Computed values

Compound  Symmetry  System  Method  Remark  Result
As2LaMg2  P-3m1, No. 164  -  DFT-PBEsol  -  lowest optical phonon frequency at Γ (imaginary shown as negative) 118.8 cm-1
Ag2S4SnSr  I222, No. 23  [010] axis strained uniaxially by -1.6%  BLYP  -  E_strain 0.223 meV atom⁻¹; longitudinal stress in uniaxial tension (+) or compression (−) -0.163 GPa
Au3P3V2  Pmmn, No. 59  -  r2SCAN+rVV10  the magnetic order is undecided  magnetic moment per atom 0.12 Bohr magnetons per atom
Ba2GeSe5Sn  Cmc21, No. 36  -  r2SCAN+rVV10  -  plasma frequency 1.52 eV; root-mean-square Fermi velocity 3.23 ×10⁵ m/s; ρ0λ product 75.7 ×10⁻¹⁶ Ω m²; minimum unscreened plasma frequency 1.21 eV; largest principal value of ωp 1.97 eV; ρλ along the most favorable axis 48.0 ×10⁻¹⁶ Ω m²